formula	symmetry	functional	result
CaCu5-type NdPt5	-	r2SCAN meta-GGA	relative change in cell parameter a (%) for a relative volume change of 1% 0.36; axial strain εc (%) at a volume strain of 1% 0.27
Tl2HgUI6	P1	r2SCAN+U	net magnetic moment μ 0.20 Bohr magnetons per atom
Ti2SiAsTe2	P-4m2	optB88-vdW	E_f -0.61 eV atom⁻¹
ZrTi2Nb	Pmma	r2SCAN meta-GGA	density of electronic states at εF 0.91 per eV per atom